a-Ta59Nb23Al18 by r²SCAN (remark: a learned potential made the glass; some cells are partly ordered; not converged) => thermopower S at T = 300 K 2.0 μV K⁻¹
amorphous Mo68Ni18P14 by r²SCAN (remark: a learned potential made the glass; not converged) => thermopower S at T = 300 K 1.1 μV K⁻¹
a-Ni52Ir39Ta9 by r²SCAN (remark: a learned potential made the glass; some cells are partly ordered; not converged) => thermopower S at T = 300 K 2.0 μV K⁻¹
a-Zr36Ir26Cu21Ta17 by r²SCAN (remark: a learned potential made the glass; not converged) => thermopower S at T = 300 K 1.2 μV K⁻¹
amorphous Ni36Ir28Al20P16 by r²SCAN (remark: a learned potential made the glass; not converged) => thermopower S at T = 300 K 3.3 μV K⁻¹
a-Ni70Si30 by r²SCAN (remark: a learned potential made the glass; not converged) => thermopower S at T = 300 K 5.2 μV K⁻¹